DFT results

RhTe2 (Pnma) by r2SCAN, from the Fermi surface → mean intraband plasma frequency 2.15 eV